DFT results

Within r²SCAN, ZnSrBa (space group P4/mmm, #123) (remark: metallic, and in good metals electrons carry most of the heat) is found to have a carrier thermal conductivity at 300 K according to the Wiedemann–Franz law of 18 W/m-K, a bulk-to-shear modulus ratio of 1.49, a longitudinal speed of sound of 2.85 km s⁻¹, a transverse sound velocity of 1.70 km s⁻¹, an average elastic wave velocity v_m of 1.88 km s⁻¹, a Debye temperature (Θ_D) of 162 K and a κ_L,min of 0.29 W/m-K.
Within HSE06+SOC, holes in Y₄Te₃Se₂S₂ (space group C2/m, #12) is found to have an absolute Seebeck coefficient S(T = 300 K) at doping level N = 1e+18 cm⁻³ of 650 μV K⁻¹, an absolute Seebeck coefficient S(T = 300 K) at doping level N = 1e+19 cm⁻³ of 452 μV K⁻¹, an absolute Seebeck coefficient S(T = 300 K) at doping level N = 1e+20 cm⁻³ of 260 μV K⁻¹ and an absolute Seebeck coefficient S(T = 300 K) at doping level N = 1e+21 cm⁻³ of 93 μV K⁻¹.